DFT results

We ran r2SCAN meta-GGA on UPdBi [P6_3mc, hexagonal] and found that its cell volume V (6 atoms) is 149.5 Å³.
When Fe2O3 [Pna2_1, orthorhombic] is calculated with r2SCAN+U, the cell volume V is 427.2 Å³, the number of atoms in the cell is 40 and the volume per atom is 10.68 Å³.
We ran PET-OMat-S (machine-learned potential) on Cd4Se3Te [Cm, monoclinic] and found that its cell volume V is 503.4 Å³, its number of formula units Z is 2 and its volume per atom is 31.46 Å³.
When anatase-type SnO2 [I4_1/amd, tetragonal] is calculated with DFT (PBEsol), the cell volume V is 165.4 Å³ and the number of formula units Z is 4.
We ran r2SCAN meta-GGA on Pt3Zn2 [P4/mmm] and found that its cell volume V (10 atoms) is 143.8 Å³.
We ran revPBE on IrSn2 [Fm-3m] and found that its cell volume V (12 atoms) is 270.3 Å³.
When Na2InRhCl6 [R3] is calculated with DFT (PBEsol), the cell volume V (hexagonal axes, 30 atoms) is 756.4 Å³.
We ran PBE+D3(BJ) on Bi2Te2S [R3m] and found that its cell volume V (hexagonal axes, Z = 3) is 458.1 Å³.